Formula & Symmetry & Functional & Remark & Result \\
\hline
K2Au2TeSe & P-62m & DFT (PBE) & - & unit cell volume (18 atoms) 584.8 Å³ \\
ScHf2Si2 & P4/mbm & r2SCAN meta-GGA & - & cell volume 182.2 Å³; number of atoms in the cell 10; volume per atom 18.22 Å³ \\
BeCl₂ & #224 & r2SCAN0 & - & cell volume 3100 Å³; number of atoms in the cell 72 \\
MgSc₃GeN₅ & #6 & r2SCAN meta-GGA & - & unit cell volume 237.0 Å³; number of formula units Z 2 \\
Mn₃Zn₇ & #12 & r2SCAN meta-GGA & - & volume of the conventional unit cell 279.6 Å³; number of formula units Z 2 \\
Co₂PtO₆ & #162 & r2SCAN meta-GGA & - & unit cell volume 99.00 Å³; number of atoms in the cell 9 \\
PdIn & #12 & HSEsol & - & unit cell volume (Z = 10) 361.9 Å³; volume per atom 18.10 Å³ \\
Na2NiO2 & R-3m & HISS & doubtful: it relaxed to a cell whose proportions differ from the given one's by over 8% & conventional cell volume (hexagonal axes, Z = 3) 221.1 Å³ \\